According to r²SCAN+U+rVV10 shifted to the HSE06 gap, CdI2-type titanium dichloride in P-3m1 has a photon energy at which the direct absorption coefficient reaches 1 μm⁻¹ of 2.84 eV, a calculated offset of the absorption onset above the band gap of 0.22 eV, a photon energy at which the direct absorption coefficient reaches 10 μm⁻¹ of 2.87 eV, a direct absorption coefficient at 589 nm of 0.00 per μm and an ideal solar cell efficiency η (thickness L = 0.5 μm, direct absorption) of 5.0 %.
At the r²SCAN shifted to the HSE06 gap level, SrCaZr8(PO4)12 in P-1 shows a photon energy at which the direct absorption coefficient reaches 1 μm⁻¹ of 6.35 eV, a calculated offset of the absorption onset above the band gap of 0.04 eV, a photon energy at which the direct absorption coefficient reaches 10 μm⁻¹ of 6.65 eV, a direct absorption coefficient at 589 nm of 0.00 per μm and an ideal solar cell efficiency η (thickness L = 0.5 μm, direct absorption) of 0.0 %.
At the r²SCAN+U shifted to the HSE06 gap level, ZnNiO2 in R-3m shows a photon energy at which the direct absorption coefficient reaches 1 μm⁻¹ of 4.45 eV, a calculated offset of the absorption onset above the band gap of 1.13 eV, a photon energy at which the direct absorption coefficient reaches 10 μm⁻¹ of 4.93 eV, a direct absorption coefficient at 589 nm of 0.00 per μm and an ideal solar cell efficiency η (thickness L = 0.5 μm, direct absorption) of 0.0 %.
At the r²SCAN+rVV10 shifted to the HSE06 gap level, BNH2Br2 in Cmc21 shows a photon energy at which the direct absorption coefficient reaches 1 μm⁻¹ of 6.71 eV, a calculated offset of the absorption onset above the band gap of 0.63 eV, a photon energy at which the direct absorption coefficient reaches 10 μm⁻¹ of 6.92 eV, a direct absorption coefficient at 589 nm of 0.00 per μm and an ideal solar cell efficiency η (thickness L = 0.5 μm, direct absorption) of 0.0 %.
At the r²SCAN+rVV10 shifted to the HSE06 gap level, Rb3BrF2 in Immm shows a photon energy at which the direct absorption coefficient reaches 1 μm⁻¹ of 6.01 eV, a calculated offset of the absorption onset above the band gap of 0.20 eV, a photon energy at which the direct absorption coefficient reaches 10 μm⁻¹ of 6.81 eV, a direct absorption coefficient at 589 nm of 0.00 per μm and an ideal solar cell efficiency η (thickness L = 0.5 μm, direct absorption) of 0.0 %.
According to r²SCAN shifted to the HSE06 gap, Y3VO7 in C2221 has a photon energy at which the direct absorption coefficient reaches 1 μm⁻¹ of 3.14 eV, a calculated offset of the absorption onset above the band gap of 0.21 eV, a photon energy at which the direct absorption coefficient reaches 10 μm⁻¹ of 3.39 eV, a direct absorption coefficient at 589 nm of 0.00 per μm and an ideal solar cell efficiency η (thickness L = 0.5 μm, direct absorption) of 3.2 %.
At the r²SCAN shifted to the HSE06 gap level, pure-silica chabazite (SiO2) shows a photon energy at which the direct absorption coefficient reaches 1 μm⁻¹ of 9.11 eV, a calculated offset of the absorption onset above the band gap of 1.56 eV, a photon energy at which the direct absorption coefficient reaches 10 μm⁻¹ of 9.53 eV, a direct absorption coefficient at 589 nm of 0.00 per μm and an ideal solar cell efficiency η (thickness L = 0.5 μm, direct absorption) of 0.0 %.
According to r²SCAN+U shifted to the HSE06 gap, Mg30ZnCoO32 in P4/mmm has a photon energy at which the direct absorption coefficient reaches 1 μm⁻¹ of 6.39 eV, a calculated offset of the absorption onset above the band gap of 1.66 eV, a photon energy at which the direct absorption coefficient reaches 10 μm⁻¹ of 6.77 eV, a direct absorption coefficient at 589 nm of 0.00 per μm and an ideal solar cell efficiency η (thickness L = 0.5 μm, direct absorption) of 0.0 %.